AuPd<sub>2</sub>Ti [Pmmn]
functional: r2SCAN
resistivity times mean free path along worst axis: 23.5 ×10⁻¹⁶ Ω m²

MgSn2O3 [Pnma]
functional: r2SCAN
mean phonon frequency (Mg): 319 cm-1
mean phonon frequency (Sn): 136 cm-1
mean phonon frequency (O): 393 cm-1

Sb<sub>2</sub>Sn<sub>4</sub>Zr<sub>3</sub> [C2]
functional: r2SCAN
electrons per atom (filled shells, Zr 4d): 3.3
band centre from the Fermi level (filled shells, Zr 4d): -2.11 eV
electrons per atom (filled shells, Sn 5s): 1.4
band centre from the Fermi level (filled shells, Sn 5s): -7.46 eV
electrons per atom (filled shells, Sn 5p): 2.6
band centre from the Fermi level (filled shells, Sn 5p): -3.38 eV

hafnon (HfO<sub>4</sub>Si), titanium–vacancy complex (Ti<sub>Hf</sub>–Vac<sub>Hf</sub>)
functional: HSE06
transition level above valence band (0/-2): 1.80 eV
transition level below conduction band (0/-2): 5.44 eV

Ba<sub>5</sub>OSe<sub>4</sub> [I4]
functional: r2SCAN+rVV10
mean phonon frequency (Ba): 85 cm-1
mean phonon frequency (O): 191 cm-1
mean phonon frequency (Se): 113 cm-1

V3S5Se [P3m1]
functional: TM
remark: doubtful: it includes the strain energy of another functional's geometry
formation energy: -1.0 eV per atom

K2NpHfO6 [Fm-3m], 237Np Mössbauer spectrum
functional: r2SCAN
isomer shift against NpAl2 (Np): -63 mm/s
quadrupole coupling (Np): 0.00 mm/s

zinc-blende SeZn [F-43m], iron at the zinc position (Fe<sub>Zn</sub>)
functional: r2SCAN with HSE06 band edges
zero phonon line (electron capture at charge +1): 1.66 eV
relaxation energy (electron capture at charge +1): 0.22 eV
mean phonon energy (electron capture at charge +1): 24 meV
lower bound on the Huang Rhys factor (electron capture at charge +1): 8.9
classical barrier to nonradiative capture (electron capture at charge +1): 2.42 eV
emission peak if radiative (electron capture at charge +1): 1.44 eV